Within r2SCAN, Al2 La1 Pd2 in #129 is found to have a cell volume (10 atoms) of 197.2 Å³.

Within r2SCAN, K2PbSnGeSe4 in Cm is found to have a unit-cell volume of 534.9 Å³, a number of formula units Z of 2 and a volume per atom of 29.72 Å³.

Ag1 Co5 Ti4 in #123 was studied in r2SCAN, where its cell volume V equals 129.9 Å³, its number of atoms in the cell equals 10 and its volume per atom equals 12.99 Å³.

Within MACE-MPA-0+D3(BJ) (machine-learned potential), In4 N12 Sc3 Y5 in #119 is found to have a cell volume V of 630.9 Å³ and a number of formula units Z of 2.

ordered Sc0.5Al0.5N in #65 was studied in PBEsol, where its volume of the unit cell (24 atoms) equals 237.8 Å³.

SnSi3 in P-4m2 was studied in PBEsol, where its unit-cell volume (4 atoms) equals 92.75 Å³.

Within r2SCAN, As2 N2 Th3 in #12 is found to have a volume of the conventional unit cell (Z = 2) of 316.4 Å³ and a volume per atom of 22.60 Å³.

alpha-SnSe in #62 was studied in r2SCAN, where its unit cell volume equals 235.9 Å³ and its number of atoms in the cell equals 8.